Simulation summary

According to r2SCAN+rVV10 shifted to the HSE06 gap, monoclinic PaDyS4 in P2/m, No. 10 has a n∞ of 2.46, an electronic dielectric constant of 6.03, a n at 589 nm of 2.65, a static electronic birefringence of 0.292, a 589 nm birefringence of 0.353 and a direct optical absorption onset E_onset at 1 μm⁻¹ of 2.71 eV.
At the r2SCAN shifted to the HSE06 gap level, LaCuSnS3 in Pnma shows a n∞ of 3.06, an electronic dielectric constant of 9.34, a n at 589 nm of 3.50, a static electronic birefringence of 0.112, a 589 nm birefringence of 0.321 and a direct optical absorption onset E_onset at 1 μm⁻¹ of 1.75 eV.
At the r2SCAN+rVV10 shifted to the HSE06 gap level, monoclinic YPr2Cs3Se6 in C2/m, No. 12 shows a n∞ of 2.28, an electronic dielectric constant of 5.19, a n at 589 nm of 2.43, a static electronic birefringence of 0.086, a 589 nm birefringence of 0.122 and an Abbe coefficient of 9.8.
According to r2SCAN shifted to the HSE06 gap, monoclinic InBaF5 in P21/c, No. 14 has a n∞ of 1.50, an electronic dielectric constant of 2.25, a n at 589 nm of 1.51, a static electronic birefringence of 0.019, a 589 nm birefringence of 0.020 and an Abbe coefficient of 84.
At the r2SCAN+rVV10 shifted to the HSE06 gap level, CsCoNpSe3 in Cmcm shows a n∞ of 3.03, an electronic dielectric constant of 9.20, a n at 589 nm of 2.57, a static electronic birefringence of 1.422, a 589 nm birefringence of 0.746 and a direct optical absorption onset E_onset at 1 μm⁻¹ of 0.84 eV.
According to r2SCAN shifted to the HSE06 gap, orthorhombic UFrSbO6 in Imma, No. 74 has a n∞ of 1.97, an electronic dielectric constant of 3.86, a n at 589 nm of 2.02, a static electronic birefringence of 0.014, a 589 nm birefringence of 0.020 and an Abbe coefficient of 23.
At the r2SCAN+rVV10 shifted to the HSE06 gap level, Ba2Ag2S3 in C2/m shows a n∞ of 2.46, an electronic dielectric constant of 6.06, a n at 589 nm of 2.68, a static electronic birefringence of 0.089, a 589 nm birefringence of 0.083 and a direct optical absorption onset E_onset at 1 μm⁻¹ of 2.33 eV.
According to r2SCAN+rVV10 shifted to the HSE06 gap, C12H14FeN4O6 in P-1 has a n∞ of 1.87, an electronic dielectric constant of 3.48, a static electronic birefringence of 0.655, a 589 nm birefringence of 0.658, a direct optical absorption onset E_onset at 1 μm⁻¹ of 1.78 eV and a calculated blueshift of the absorption onset from the bandgap of 0.00 eV.
According to r2SCAN+rVV10 shifted to the HSE06 gap, monoclinic AgHI in C2/m, No. 12 has a n∞ of 2.04, an electronic dielectric constant of 4.17, a n at 589 nm of 2.12, a static electronic birefringence of 0.069, a 589 nm birefringence of 0.076 and an Abbe coefficient of 16.
At the r2SCAN+rVV10 shifted to the HSE06 gap level, C8H5CuN7O2 in P-1 shows a n∞ of 1.79, an electronic dielectric constant of 3.20, a n at 589 nm of 1.83, a static electronic birefringence of 0.338, a 589 nm birefringence of 0.366 and an Abbe coefficient of 26.
According to r2SCAN shifted to the HSE06 gap, tetragonal Cd3Cs4F10 in I4/mmm, No. 139 has a n∞ of 1.55, an electronic dielectric constant of 2.41, a n at 589 nm of 1.56, a static electronic birefringence of 0.002, a 589 nm birefringence of 0.002 and an Abbe coefficient of 74.
At the r2SCAN shifted to the HSE06 gap level, orthorhombic Er2SrO4 in Pnma, No. 62 shows a n∞ of 1.90, an electronic dielectric constant of 3.63, a n at 589 nm of 1.93, a static electronic birefringence of 0.034, a 589 nm birefringence of 0.036 and an Abbe coefficient of 47.
According to r2SCAN+rVV10 shifted to the HSE06 gap, monoclinic C4H18B12 in C2/c, No. 15 has a n∞ of 1.79, an electronic dielectric constant of 3.19, a n at 589 nm of 1.81, a static electronic birefringence of 0.032, a 589 nm birefringence of 0.032 and an Abbe coefficient of 39.
According to r2SCAN+U shifted to the HSE06 gap, rhombohedral ThMn3Ba4O12 in R-3m, No. 166 has a n∞ of 2.16, an electronic dielectric constant of 4.69, a n at 589 nm of 2.24, a static electronic birefringence of 0.092, a 589 nm birefringence of 0.112 and an Abbe coefficient of 20.
At the r2SCAN+rVV10 shifted to the HSE06 gap level, orthorhombic TlK4Cl5 in Immm, No. 71 shows a n∞ of 1.67, an electronic dielectric constant of 2.79, a n at 589 nm of 1.70, a static electronic birefringence of 0.024, a 589 nm birefringence of 0.031 and an Abbe coefficient of 30.
At the r2SCAN shifted to the HSE06 gap level, Rb2NaAl3F12 in R-3m shows a n∞ of 1.37, an electronic dielectric constant of 1.88, a n at 589 nm of 1.38, a static electronic birefringence of 0.004, a 589 nm birefringence of 0.004 and an Abbe coefficient of 130.
According to r2SCAN+rVV10 shifted to the HSE06 gap, orthorhombic InBa2SbS5 in Cmc21, No. 36 has a n∞ of 2.59, an electronic dielectric constant of 6.72, a n at 589 nm of 2.85, a static electronic birefringence of 0.198, a 589 nm birefringence of 0.296 and a direct optical absorption onset E_onset at 1 μm⁻¹ of 2.49 eV.
According to r2SCAN shifted to the HSE06 gap, hexagonal Na3Ca4P3O15Te in P63, No. 173 has a n∞ of 1.67, an electronic dielectric constant of 2.79, a n at 589 nm of 1.69, a static electronic birefringence of 0.034, a 589 nm birefringence of 0.038 and an Abbe coefficient of 53.
At the r2SCAN shifted to the HSE06 gap level, orthorhombic IrLi2Cl6 in Pnnm, No. 58 shows a n∞ of 2.23, an electronic dielectric constant of 4.99, a n at 589 nm of 1.85, a static electronic birefringence of 0.257, a 589 nm birefringence of 0.599 and a direct optical absorption onset E_onset at 1 μm⁻¹ of 1.43 eV.
At the r2SCAN+rVV10 shifted to the HSE06 gap level, triclinic C18H20Cl6N2Si2 in P-1, No. 2 shows a n∞ of 1.72, an electronic dielectric constant of 2.95, a n at 589 nm of 1.75, a static electronic birefringence of 0.133, a 589 nm birefringence of 0.140 and an Abbe coefficient of 28.
According to r2SCAN shifted to the HSE06 gap, monoclinic InPO4·2H2O in P21/c, No. 14 has a n∞ of 1.57, an electronic dielectric constant of 2.48, a n at 589 nm of 1.59, a static electronic birefringence of 0.022, a 589 nm birefringence of 0.022 and an Abbe coefficient of 71.
At the r2SCAN+rVV10 shifted to the HSE06 gap level, triclinic C16H12O5S in P-1, No. 2 shows a n∞ of 1.80, an electronic dielectric constant of 3.25, a n at 589 nm of 1.86, a static electronic birefringence of 0.282, a 589 nm birefringence of 0.334 and an Abbe coefficient of 18.
According to r2SCAN+rVV10 shifted to the HSE06 gap, monoclinic C16H15FN2Pd in C2/c, No. 15 has a n∞ of 1.80, an electronic dielectric constant of 3.25, a n at 589 nm of 1.85, a static electronic birefringence of 0.128, a 589 nm birefringence of 0.143 and an Abbe coefficient of 23.
At the r2SCAN shifted to the HSE06 gap level, monoclinic GaGdRb2Si4O12 in C2/c, No. 15 shows a n∞ of 1.58, an electronic dielectric constant of 2.51, a n at 589 nm of 1.60, a static electronic birefringence of 0.010, a 589 nm birefringence of 0.010 and an Abbe coefficient of 67.
At the r2SCAN+rVV10 shifted to the HSE06 gap level, rhombohedral GaBiO3 in R-3, No. 148 shows a n∞ of 2.11, an electronic dielectric constant of 4.46, a n at 589 nm of 2.18, a static electronic birefringence of 0.100, a 589 nm birefringence of 0.109 and an Abbe coefficient of 21.
According to r2SCAN shifted to the HSE06 gap with spin–orbit coupling, orthorhombic Ga4PbCaO8 in Imm2, No. 44 has a n∞ of 1.92, an electronic dielectric constant of 3.69, a n at 589 nm of 1.97, a static electronic birefringence of 0.021, a 589 nm birefringence of 0.032 and an Abbe coefficient of 24.
At the r2SCAN+U shifted to the HSE06 gap level, AgVF5 in C2/c shows a n∞ of 1.71, an electronic dielectric constant of 2.92, a n at 589 nm of 1.78, a static electronic birefringence of 0.271, a 589 nm birefringence of 0.349 and a direct optical absorption onset E_onset at 1 μm⁻¹ of 2.84 eV.
At the r2SCAN+rVV10 shifted to the HSE06 gap level, trigonal AlNaCs2Br6 in P-3m1, No. 164 shows a n∞ of 1.78, an electronic dielectric constant of 3.15, a n at 589 nm of 1.81, a static electronic birefringence of 0.009, a 589 nm birefringence of 0.011 and an Abbe coefficient of 35.
According to r2SCAN shifted to the HSE06 gap, monoclinic OsCaLi2O6 in P21/c, No. 14 has a n∞ of 2.67, an electronic dielectric constant of 7.11, a n at 589 nm of 3.28, a static electronic birefringence of 0.158, a 589 nm birefringence of 0.308 and a direct optical absorption onset E_onset at 1 μm⁻¹ of 2.33 eV.
At the r2SCAN shifted to the HSE06 gap level, orthorhombic PtK2RbO2 in Pnnm, No. 58 shows a n∞ of 1.89, an electronic dielectric constant of 3.57, a n at 589 nm of 1.90, a static electronic birefringence of 0.080, a 589 nm birefringence of 0.131 and a direct optical absorption onset E_onset at 1 μm⁻¹ of 1.69 eV.
At the r2SCAN+rVV10 shifted to the HSE06 gap level, tetragonal TaRbCs2Te4 in I-42m, No. 121 shows a n∞ of 2.27, an electronic dielectric constant of 5.15, a n at 589 nm of 2.70, a static electronic birefringence of 0.016, a 589 nm birefringence of 0.133 and a direct optical absorption onset E_onset at 1 μm⁻¹ of 2.13 eV.
According to r2SCAN shifted to the HSE06 gap, monoclinic Ca2SO6H2 in C2/c, No. 15 has a n∞ of 1.57, an electronic dielectric constant of 2.46, a n at 589 nm of 1.58, a static electronic birefringence of 0.016, a 589 nm birefringence of 0.017 and an Abbe coefficient of 73.